DFT results

PET-OMat (a learned potential that was trained on PBE), at its own relaxed structure and not DFT's predicts that CaCl2-type calcium bromide has a unit cell volume of 206.9 Å³ and a number of atoms in the cell of 6. r2SCAN+D3(BJ) gives LaCuMo2O6 (space group P4/mmm, tetragonal) a unit cell volume of 121.0 Å³, a number of formula units Z of 1 and a volume per atom of 12.10 Å³. PET-MAD-S 1.6 (machine-learned potential) predicts that ScAl5N6 (space group P3m1, trigonal) has a unit cell volume of 132.6 Å³, a number of atoms in the cell of 12 and a volume per atom of 11.05 Å³. DFT-PBEsol gives Hf3Si2 (space group P4/mbm, tetragonal) a unit cell volume of 175.6 Å³, a number of atoms in the cell of 10 and a volume per atom of 17.56 Å³.